crystal, space group, case, theory, cell volume per atom [A^3/atom]
BeCdZnSe3, Imm2, -1.2% uniaxial strain along [010], mBEEF, 22.6